| Compound | Space group | Case | Method | Remark | Result |
|---|---|---|---|---|---|
| Pt<sub>2</sub>ZnGa intermetallic | P4/mmm, #123 | - | r2SCAN+rVV10 | - | compression modulus 209 GPa |
| cubic tin telluride | - | biaxially strained by +2% in the (111) plane | DFT-PBEsol | doubtful: the k-mesh, or the interpolation on it, may be too coarse | min. optical phonon freq. at Γ (imag. as negative) -26.32 cm-1 |